First-principles data

Mg2GaBi [P4/mmm]
functional: r2SCAN
resistivity times mean free path along worst axis: 11.6 ×10⁻¹⁶ Ω m²

Gd2Sc2Ga2O [I4/mmm]
functional: r2SCAN
quadrupole coupling size (Sc): 13.3 MHz
highest NQR line (Sc): 2.86 MHz
field gradient Vzz (Ga): 0.90 ×10²¹ V/m²
field gradient's asymmetry (Ga): 0.00
quadrupole coupling size (Ga): 3.72 MHz
highest NQR line (Ga): 1.86 MHz

Co2WB4 [Immm, No. 71]
functional: r2SCAN
formation energy: -0.28 eV/atom

rhombohedral AlBiO3 [R3c, No. 161], chlorine interstitial defect (Cl_i)
functional: r²SCAN, against HSE06's band edges
defect's donor level, below the conduction-band bottom: 2.14 eV
defect's acceptor level, above the valence-band top: 2.08 eV
defect's deepest level, from the nearer band edge: 2.06 eV

Ga4RhLaGe2 [P4/mmm, No. 123]
functional: r2SCAN
resistivity times mean free path along worst axis: 22.2 ×10⁻¹⁶ Ω m²

Cd(0001) on TiO2-ended SrTiO3(001) (cubic perovskite structure)
functional: r²SCAN+rVV10
spacing: 2.68 Å

Tb2Te4O11 [C2/c, No. 15]
functional: r²SCAN shifted to the HSE06 gap
refractive index at 589 nm (at 46° from c): 2.00
refractive index at 589 nm (along b): 2.14
refractive index at 589 nm (at 30° from a): 2.26

monoclinic gallium sesquioxide, substitutional fluorine on the oxygen site next to substitutional germanium on the gallium site (FO–GeGa)
functional: r2SCAN
metastable transition level above valence band (+2/+1): 2.94 eV
metastable transition level above valence band (+1/0): 2.58 eV

Ni8LaCa3 [R3m, No. 160], neutral vacant nickel site (VNi) (site 2 of 4), 36 atoms/cell
functional: HSE06
density of states within about 0.4 eV of the Fermi level: 0.451 states/eV per atom

Rh2CdGa3 [Fmmm]
functional: TPSS
remark: doubtful: it includes the strain energy of another functional's geometry
formation energy: -0.38 eV/atom

GaPd4Ba4 [P42/n, No. 86]
functional: r2SCAN
nearest neighbours (Pd–Ga): 2.51 Å
nearest neighbours (Ba–Pd): 3.17 Å

Ta2NbO7F [Cmmm]
functional: r2SCAN
elastic constant (C11): 441 GPa
elastic constant (C12): 194 GPa
elastic constant (C13): 64.1 GPa
elastic constant (C22): 460 GPa
elastic constant (C23): 51.0 GPa
elastic constant (C33): 740 GPa

Sr3NiIr2O9 [P-3m1]
functional: r²SCAN+U
remark: metallic, and in good metals electrons carry most of the heat
bulk over shear modulus: 2.14
longitudinal sound speed: 5.96 km/s
transverse sound speed: 3.20 km/s
mean sound speed: 3.57 km/s
Debye temperature: 461 K
minimum lattice thermal conductivity: 1.3 W/(m K)

Ga3Pb3Ge2SbO14 [P321, No. 150], holes
functional: HSE06 + spin-orbit coupling
Seebeck coefficient at 300 K (doping 1e+18 per cm³): 602 μV/K
Seebeck coefficient at 300 K (doping 1e+19 per cm³): 405 μV/K
Seebeck coefficient at 300 K (doping 1e+20 per cm³): 215 μV/K
Seebeck coefficient at 300 K (doping 1e+21 per cm³): 62 μV/K

4H-carborundum, substitutional vanadium on the carbon site, 2a (0, 0, 0.19)
functional: r²SCAN with HSE06 band edges
transition level above valence band (+2/+1): 1.33 eV
transition level below conduction band (+2/+1): 1.81 eV
transition level above valence band (+1/0): 1.92 eV
transition level below conduction band (+1/0): 1.22 eV
experiment: SiC (4H, P63mc): defect level above the valence band 1.4 eV (for V, donor), defect level below the conduction band 1.42 eV (for V, donor, Hall effect)

strontium phosphinate [C2/c, No. 15], at a temperature of 300 K
functional: r²SCAN+rVV10
frequency below which heat is carried in 100 nm grains (50%): 60 cm-1
frequency below which heat is carried in 100 nm grains (90%): 146 cm-1